Task: estimate the DFT-r2SCAN result for orthorhombic Hf2TiNiRh2Al3 (space group #38).
Answer: average volume per atom 15.8 Å3/atom

Task: estimate the DFT-r2SCAN result for orthorhombic PdAgGa4 (space group #70).
Answer: real relative permittivity (n² − k²) at 633 nm -8.7 and ε_2 at 633 nm 30

Task: estimate the PBEsol+U result for tetragonal TiTaO4 (space group #109).
Answer: frequency of the strongest IR mode 489 cm-1, band strength A of the most intense IR absorption 2284 km/mol, combined IR intensity of all vibrational modes 9042 km/mol and wavenumber of the highest-lying longitudinal polar phonon 791 cm-1

Task: estimate the DFT-r2SCAN result for TaIr3 on top of AlP(110).
Answer: interfacial energy 0.47 J m-2